compound  method  CO adsorption energy (HSE06) [eV]  H2O adsorption energy (HSE06) [eV]  HSE06 adsorption energy difference (CO minus H2O) [eV]
3R-CuRhO2(01-12) surface  the study of adsorption in HSE06 (starting from r²SCAN's structures)  -1.67  -1.03  -0.64